Simulation summary

Task: estimate the DFT-HSE06 result for HfZrMoGa (P4mm) (remark: without LO-TO splitting).
Answer: highest Γ-point phonon frequency 231 cm^-1

Task: estimate the r²SCAN+U+rVV10 result for VN₂F₄ (P2/m) (remark: has imaginary modes; without LO-TO splitting).
Answer: highest Γ-point phonon frequency 2414 cm^-1

Q: What does DFT-PBEsol give for LaIrGa₃ (I4mm) (remark: without LO-TO splitting)?
A: The highest Γ-point phonon frequency is 234 cm^-1.

Task: estimate the r²SCAN+rVV10 result for Pt₂Se₂ClF₃ (P1) (remark: without LO-TO splitting).
Answer: highest Γ-point phonon frequency 480 cm^-1

Q: What does DFT-HSE06 give for Mg2YSi2 (P4/mmm) (-0.8% biaxial strain in the (001) plane) (remark: without LO-TO splitting)?
A: The highest Γ-point phonon frequency is 488 cm^-1.

Q: What does SevenNet-0 (machine-learned potential) give for Cs₂AgRhF₆ (Fm3̄m) (remark: without LO-TO splitting)?
A: The highest Γ-point phonon frequency is 437 cm^-1.

Q: What does DFT-HSE06 give for Co₃Ni (Pm3̄m) (at 1.5 GPa) (remark: without LO-TO splitting)?
A: The highest Γ-point phonon frequency is 295 cm^-1.

Q: What does EAM (force field) give for Pt4Cu (I4/mmm) (remark: without LO-TO splitting)?
A: The highest Γ-point phonon frequency is 216 cm^-1.

Task: estimate the DFT-PBEsol result for rock salt scandium monoselenide (-0.75% biaxial strain in the (110) plane) (remark: without LO-TO splitting).
Answer: highest Γ-point phonon frequency 259 cm^-1

Q: What does DFT-r2SCAN give for Pt₃Si₄ (C2/m) (remark: has imaginary modes; without LO-TO splitting)?
A: The highest Γ-point phonon frequency is 375 cm^-1.

Q: What does DFT-r2SCAN give for orthorhombic lead hafnate (Pbam) (remark: without LO-TO splitting)?
A: The highest Γ-point phonon frequency is 800 cm^-1.

Task: estimate the PET-OMat-S (machine-learned potential) result for Gd4GeAsSe2 (P2/m) (remark: without LO-TO splitting).
Answer: highest Γ-point phonon frequency 180 cm^-1

Task: estimate the DFT-r2SCAN result for Zr₆CuBi₂ (P6̄2m) (remark: without LO-TO splitting).
Answer: highest Γ-point phonon frequency 214 cm^-1

Task: estimate the DFT-r2SCAN result for Rb₂PbSe₂O₈ (R3̄m) (remark: without LO-TO splitting).
Answer: highest Γ-point phonon frequency 905 cm^-1

Q: What does DFT-PBEsol give for MgTiCuZn (F-43m) (+1% biaxial strain in the (110) plane) (remark: without LO-TO splitting)?
A: The highest Γ-point phonon frequency is 292 cm^-1.

Q: What does PET-OMat-S (machine-learned potential) give for Ti₃Ga₄ (Immm) (remark: without LO-TO splitting)?
A: The highest Γ-point phonon frequency is 283 cm^-1.